Computed values

According to r2SCAN+rVV10, orthorhombic Sn3Se [Pmm2] has a unit cell volume of 109.2 Å³ and a number of atoms in the cell of 4.
At the HSE06 hybrid DFT level, tetragonal Ni2InSnBi2 [P42/mcm] shows a unit cell volume of 262.4 Å³ and a number of atoms in the cell of 12.
At the SevenNet-l3i5 (machine-learned potential) level, orthorhombic YRe2SiC [Cmcm] shows a unit cell volume of 315.4 Å³ and a number of atoms in the cell of 20.
At the HSE06 hybrid DFT level, Ag2CdSnTe4 [I-4] shows a unit cell volume (Z = 2) of 547.4 Å³.
According to HISS, tetragonal CdSnBi2 [I-42d] has a unit cell volume of 597.7 Å³ and a number of atoms in the cell of 16.
According to DFT-LDA, BaAgCuSe2 [Cmme] has a unit cell volume of 453.6 Å³ and a number of atoms in the cell of 20.
According to r2SCAN meta-GGA, V2FeGa [Ama2] has a unit cell volume (Z = 4) of 197.5 Å³.
At the MACE-MPA-0 (machine-learned potential) level, tetragonal NiW8 [I4/mmm] shows a unit cell volume of 280.2 Å³ and a number of atoms in the cell of 18.
At the DFT-LDA level, Heusler FeCo2Ge shows a unit cell volume of 174.6 Å³ and a number of atoms in the cell of 16.
At the r2SCAN meta-GGA level, monoclinic TaPd2 [C2/m] shows a unit cell volume of 280.3 Å³, a number of formula units Z of 6 and a volume per atom of 15.57 Å³.
According to GGA-PBEsol, tetragonal HfGe2N4 [I-42d] has a unit cell volume of 322.2 Å³, a number of formula units Z of 4 and a volume per atom of 11.51 Å³.
According to r2SCANh, Bi8Cd16NbSb7O48 [R3] has a unit cell volume (hexagonal axes) of 3288 Å³ and a number of atoms in the cell of 240.